PBE run on CuAu-type NbIr finished: resistivity times mean free path, ρλ (in the basal plane) = 5.588 10⁻¹⁶ Ω m², resistivity times mean free path, ρλ (along c) = 6.049 10⁻¹⁶ Ω m²
r²SCAN run on AlB2-type MgB2 (P6/mmm) finished: resistivity times mean free path, ρλ (in the basal plane) = 8.548 10⁻¹⁶ Ω m², resistivity times mean free path, ρλ (along c) = 10.99 10⁻¹⁶ Ω m²
r²SCAN run on MoIr3 (P-6m2) finished: resistivity times mean free path, ρλ (in the basal plane) = 6.025 10⁻¹⁶ Ω m², resistivity times mean free path, ρλ (along c) = 8.692 10⁻¹⁶ Ω m²
PBEsol run on Pd-Ag-Sn compound Pd₂AgSn (P-6m2), in the Au₂AgSn lattice finished: resistivity times mean free path, ρλ (in the basal plane) = 13.40 10⁻¹⁶ Ω m², resistivity times mean free path, ρλ (along c) = 16.97 10⁻¹⁶ Ω m²
r²SCAN run on titanium niobium carbide TiNbC (P3m1) finished: resistivity times mean free path, ρλ (in the basal plane) = 8.296 10⁻¹⁶ Ω m², resistivity times mean free path, ρλ (along c) = 8.718 10⁻¹⁶ Ω m²
PBEsol run on tetragonal yttrium dicarbide, at p = 12 GPa finished: resistivity times mean free path, ρλ (in the basal plane) = 10.84 10⁻¹⁶ Ω m², resistivity times mean free path, ρλ (along c) = 7.740 10⁻¹⁶ Ω m²
PBEsol run on Cu-Mo-Ru compound Cu₂MoRu (P4/mmm), in the Ti₂MoRu lattice finished: resistivity times mean free path, ρλ (in the basal plane) = 6.102 10⁻¹⁶ Ω m², resistivity times mean free path, ρλ (along c) = 11.17 10⁻¹⁶ Ω m²
r²SCAN run on cupric sulfide (P6₃/mmc) finished: resistivity times mean free path, ρλ (in the basal plane) = 10.61 10⁻¹⁶ Ω m², resistivity times mean free path, ρλ (along c) = 5.216 10⁻¹⁶ Ω m²
r²SCAN run on rock-salt LaS (Fm-3m), +2% biaxial strain in the (001) plane, other dimensions held finished: resistivity times mean free path, ρλ (in the basal plane) = 12.06 10⁻¹⁶ Ω m², resistivity times mean free path, ρλ (along c) = 11.00 10⁻¹⁶ Ω m², energy relative to the unstrained cell = 13.60 meV/atom, mean in-plane stress, positive in tension = 4.000 GPa
PBEsol run on In-Au-Pd-Cu compound InAuPdCu (P3m1), in the InAuPdSn lattice finished: resistivity times mean free path, ρλ (in the basal plane) = 13.16 10⁻¹⁶ Ω m², resistivity times mean free path, ρλ (along c) = 13.11 10⁻¹⁶ Ω m²
LDA run on CsCl-type ScRu, +1% (001) biaxial strain, out-of-plane dimension fixed finished: resistivity times mean free path, ρλ (in the basal plane) = 6.277 10⁻¹⁶ Ω m², resistivity times mean free path, ρλ (along c) = 6.161 10⁻¹⁶ Ω m², energy relative to the unstrained cell = 3.485 meV/atom, mean in-plane stress, positive in tension = 3.733 GPa
PBEsol run on MoSi2-type Ti₂Pd (I4/mmm), +0.75% (001) biaxial strain finished: resistivity times mean free path, ρλ (in the basal plane) = 10.12 10⁻¹⁶ Ω m², resistivity times mean free path, ρλ (along c) = 14.29 10⁻¹⁶ Ω m², energy relative to the unstrained cell = 1.002 meV/atom, mean in-plane stress, positive in tension = 1.458 GPa
PBEsol run on hcp Re (P63/mmc) finished: resistivity times mean free path, ρλ (in the basal plane) = 6.877 10⁻¹⁶ Ω m², resistivity times mean free path, ρλ (along c) = 4.475 10⁻¹⁶ Ω m²
r²SCAN run on tin monoarsenide (I4mm) finished: resistivity times mean free path, ρλ (in the basal plane) = 9.430 10⁻¹⁶ Ω m², resistivity times mean free path, ρλ (along c) = 93.95 10⁻¹⁶ Ω m²
r²SCAN run on alpha-ditantalum carbide finished: resistivity times mean free path, ρλ (in the basal plane) = 24.08 10⁻¹⁶ Ω m², resistivity times mean free path, ρλ (along c) = 19.70 10⁻¹⁶ Ω m²
PBEsol run on Li-Ag compound LiAg (P-6m2), in the LiPt lattice finished: resistivity times mean free path, ρλ (in the basal plane) = 7.656 10⁻¹⁶ Ω m², resistivity times mean free path, ρλ (along c) = 9.860 10⁻¹⁶ Ω m²